When YMg11In in C2/m is calculated with r²SCAN, the energy above the hull (EAH) is 52 meV atom⁻¹, the cohesive energy is 2.02 eV/atom, the N(EF) is 0.34 per eV per atom, the unrenormalized Sommerfeld coefficient γ0 is 10.4 mJ/(mol K²) and the density ρ is 2.58 g/cm3.

When CaAu8Sn2 in Immm is calculated with r²SCAN, the energy above the hull (EAH) is 59 meV atom⁻¹, the cohesive energy is 3.51 eV/atom, the N(EF) is 0.30 per eV per atom, the unrenormalized Sommerfeld coefficient γ0 is 7.8 mJ/(mol K²), the density ρ is 13.34 g/cm3 and the E_form (SOC) is -0.235 eV/atom.

When Ba2Mg16In in R3m is calculated with r²SCAN, the energy above the hull (EAH) is 7 meV atom⁻¹, the cohesive energy is 1.88 eV/atom, the N(EF) is 0.45 per eV per atom, the unrenormalized Sommerfeld coefficient γ0 is 20.3 mJ/(mol K²) and the density ρ is 2.57 g/cm3.

When Y2Ru3Ir in P6_3/mmc is calculated with r²SCAN, the energy above the hull (EAH) is 0.0 meV atom⁻¹, the cohesive energy is 6.19 eV/atom, the N(EF) is 0.80 per eV per atom, the unrenormalized Sommerfeld coefficient γ0 is 11.34 mJ/(mol K²), the density ρ is 10.56 g/cm3 and the E_form (SOC) is -0.482 eV/atom.

When SrCaGaSn in Amm2 is calculated with r²SCAN, the energy above the hull (EAH) is 57 meV atom⁻¹, the cohesive energy is 3.17 eV/atom, the N(EF) is 0.29 per eV per atom, the unrenormalized Sommerfeld coefficient γ0 is 2.68 mJ/(mol K²), the density ρ is 4.27 g/cm3 and the E_form (SOC) is -0.672 eV/atom.

When Sc2RuIr in P4/mmm is calculated with r²SCAN, the energy above the hull (EAH) is 12 meV atom⁻¹, the cohesive energy is 6.25 eV/atom, the N(EF) is 0.44 per eV per atom, the unrenormalized Sommerfeld coefficient γ0 is 4.16 mJ/(mol K²), the density ρ is 9.71 g/cm3 and the E_form (SOC) is -0.873 eV/atom.

When ZnC in P6_3/mmc is calculated with r2SCAN+rVV10, the energy above the hull (EAH) is 90 meV atom⁻¹, the cohesive energy is 4.61 eV/atom, the N(EF) is 0.14 per eV per atom, the unrenormalized Sommerfeld coefficient γ0 is 0.64 mJ/(mol K²) and the density ρ is 4.89 g/cm3.

When Sr2CaNbO6 in P21/c is calculated with r²SCAN, the energy above the hull (EAH) is 95 meV atom⁻¹, the cohesive energy is 5.89 eV/atom, the N(EF) is 0.38 per eV per atom, the unrenormalized Sommerfeld coefficient γ0 is 9.0 mJ/(mol K²) and the density ρ is 4.68 g/cm3.

When YPd3Ag2 in Cmmm is calculated with r²SCAN, the energy above the hull (EAH) is 72 meV atom⁻¹, the cohesive energy is 4.21 eV/atom, the N(EF) is 0.27 per eV per atom, the unrenormalized Sommerfeld coefficient γ0 is 3.84 mJ/(mol K²) and the density ρ is 9.98 g/cm3.

We ran r²SCAN on chromium diarsenide (CrAs2) in C2/m and found that its energy above the hull (EAH) is 184 meV atom⁻¹, its cohesive energy is 3.17 eV/atom, its N(EF) is 0.34 per eV per atom, its unrenormalized Sommerfeld coefficient γ0 is 2.40 mJ/(mol K²) and its density ρ is 6.75 g/cm3.

When CuAs in P6_3/mmc is calculated with r²SCAN, the energy above the hull (EAH) is 62 meV atom⁻¹, the cohesive energy is 3.33 eV/atom, the N(EF) is 0.42 per eV per atom, the unrenormalized Sommerfeld coefficient γ0 is 1.98 mJ/(mol K²) and the density ρ is 7.28 g/cm3.

We ran r²SCAN on ScPd14In in P4/mmm and found that its energy above the hull (EAH) is 19 meV atom⁻¹, its cohesive energy is 4.34 eV/atom, its N(EF) is 0.96 per eV per atom, its unrenormalized Sommerfeld coefficient γ0 is 36.3 mJ/(mol K²) and its density ρ is 11.14 g/cm3.

We ran r²SCAN on Ho5Ir2 in C2/c (remark: 4f levels left out) and found that its energy above the hull (EAH) is 0.0 meV atom⁻¹, its N(EF) is 0.85 per eV per atom, its unrenormalized Sommerfeld coefficient γ0 is 14.07 mJ/(mol K²), its density ρ is 11.29 g/cm3 and its E_form (SOC) is -0.774 eV/atom.

When TiNbP2 in P-3m1 is calculated with r²SCAN, the energy above the hull (EAH) is 99 meV atom⁻¹, the cohesive energy is 5.58 eV/atom, the N(EF) is 0.64 per eV per atom, the unrenormalized Sommerfeld coefficient γ0 is 6.04 mJ/(mol K²) and the density ρ is 5.27 g/cm3.

When CaHfBi in P4/nmm is calculated with r2SCAN+rVV10, the energy above the hull (EAH) is 73 meV atom⁻¹, the cohesive energy is 4.41 eV/atom, the N(EF) is 0.29 per eV per atom, the unrenormalized Sommerfeld coefficient γ0 is 2.01 mJ/(mol K²), the density ρ is 8.78 g/cm3 and the E_form (SOC) is -0.568 eV/atom.

When CuGaAl4 in I41/amd is calculated with r²SCAN, the energy above the hull (EAH) is 19 meV atom⁻¹, the cohesive energy is 3.60 eV/atom, the N(EF) is 0.26 per eV per atom, the unrenormalized Sommerfeld coefficient γ0 is 3.66 mJ/(mol K²) and the density ρ is 3.92 g/cm3.